Simulation summary

[r²SCAN+rVV10] monoclinic double perovskite Sr2CaMoO6, (011)-oriented surface: surface energy per unit area = 1.29 J m⁻²
[DFT-r2SCAN] intermetallic CeIr3 (R-3m), (02-21)-oriented surface: surface energy per unit area = 2.02 J m⁻²
[r²SCAN+rVV10] FeCrO2(OH)2 (R3m), (10-14) surface (remark: may be polar): surface energy per unit area = 1.11 J m⁻²
[DFT-r2SCAN] intermetallic TaBeZn (Imma), (110)-oriented surface: surface energy per unit area = 2.56 J m⁻²
[DFT-HSE06] MgPb2SSe2 (P3m1), (11-20)-oriented surface, thickness t = 4.1 Å: surface energy per unit area = 0.15 J m⁻²
[DFT-r2SCAN] ordered Mg0.75Cd0.25S (P-43m), (221)-oriented surface (remark: may be polar): surface energy per unit area = 0.87 J m⁻²
[DFT-r2SCAN] Lu3AlO6 (R-3), (11-23) surface: surface energy per unit area = 1.49 J m⁻²
[DFT-r2SCAN] HfTa8Pt8AuAl9 (P31m), (2-1-11)-oriented surface (remark: may be polar): surface energy per unit area = 2.08 J m⁻²
[DFT-PBEsol] intermetallic Sc6MnGa5 (Immm), (001)-oriented surface, thickness t = 6.9 Å: surface energy per unit area = 1.42 J m⁻²
[r²SCAN+U] Ca2CrO4 (Pbca), (100) surface: surface energy per unit area = 0.96 J m⁻²
[BEEF-vdW] intermetallic FePtNi2 (I4/mmm), (100)-oriented surface, thickness t = 3.6 Å (remark: doubtful: it includes the strain energy of another functional's geometry): surface energy per unit area = 2.08 J m⁻²
[DFT-PBEsol] Mg2HfO4 (magnesium hafnium oxide) (C2/m), (100)-oriented surface, thickness t = 15.8 Å: surface energy per unit area = 0.76 J m⁻²
[DFT-r2SCAN] δ-Ni2Si, (100)-oriented surface, Ni termination above Ni and Si: surface energy per unit area = 1.96 J m⁻²
[DFT-r2SCAN] Pd5Sn2 (Pnma), (100) surface: surface energy per unit area = 1.27 J m⁻²
[DFT-r2SCAN] Sr2AuTaO6 (strontium gold tantalum oxide) (P21/m), (001)-oriented surface (remark: may be polar): surface energy per unit area = 0.96 J m⁻²
[r²SCAN+U] Sr2MnTeO6 (I4/m), (121) surface, ending in half a plane of Te over SrO: surface energy per unit area = 1.11 J m⁻²
[DFT-r2SCAN] LaNiO3 (lanthanum nickel oxide) (Pnma), (100)-oriented surface, O termination above LaNiO: surface energy per unit area = 1.38 J m⁻²
[r²SCAN+rVV10] ordered Hg0.4Cd0.4Zn0.2Te (I-4m2), (001)-oriented surface (remark: may be polar): surface energy per unit area = 1.06 J m⁻²
[r²SCAN+SOC] Sc2Ir6B (scandium iridium boride) (Fm-3m), (111)-oriented surface, thickness t = 9.2 Å: surface energy per unit area = 2.55 J m⁻²
[DFT-r2SCAN] SrRuSi2 (strontium ruthenium silicide) (P21/m), (100)-oriented surface: surface energy per unit area = 1.10 J m⁻²
[DFT-PBEsol] ordered Hf0.8Zr0.2C (I4/m), (001)-oriented surface, thickness t = 9.2 Å: surface energy per unit area = 1.97 J m⁻²
[DFT-r2SCAN] Heusler Co2HfGa, (100)-oriented surface, half a plane of Co termination above HfGa: surface energy per unit area = 2.61 J m⁻²
[DFT-r2SCAN] CaGa4O7 (calcium gallium oxide) (C2/c), (100)-oriented surface: surface energy per unit area = 1.22 J m⁻²
[r²SCAN+rVV10] MnSn5O12 (Pmmm), (010) surface (remark: may be polar): surface energy per unit area = 1.60 J m⁻²
[r²SCAN+U] CuNi4O5 (I4/m), (310) surface: surface energy per unit area = 0.90 J m⁻²
[DFT-r2SCAN] ZnAlSbTe (Pmm2), (010) surface, another cut: surface energy per unit area = 0.55 J m⁻²
[DFT-r2SCAN] intermetallic Fe4Rh3Ir9 (Pm-3n), (100)-oriented surface: surface energy per unit area = 2.84 J m⁻²
[DFT-r2SCAN] Pr6N5 (praseodymium nitride) (C2/m), (010)-oriented surface: surface energy per unit area = 1.11 J m⁻²
[r²SCAN+rVV10] HgBeTe2 (mercury beryllium telluride) (I-42d), (102)-oriented surface: surface energy per unit area = 0.39 J m⁻²
[DFT-r2SCAN] Ta3GeC2 (P63/mmc), (10-10)-oriented surface: surface energy per unit area = 1.84 J m⁻²
[DFT-r2SCAN] intermetallic Ru2VIn (P4/mmm), (102)-oriented surface: surface energy per unit area = 2.06 J m⁻²
[r²SCAN+rVV10] CsVO2Cl2 (Pnma), (010) surface: surface energy per unit area = 0.20 J m⁻²